Computed values

| Compound | Symmetry | Theory | N(EF) with SOC [per eV per atom] |
|---|---|---|---|
| Ti2Sb | I4/mmm | r2SCAN | 0.64 |